{"formula": "Ba2SnTiO6", "sg": "Fm-3m", "xc": "MACE-MPA-0 (machine-learned potential)", "conventional cell volume (Z = 4) [Å³]": 550.7, "volume per atom [Å³]": 13.77}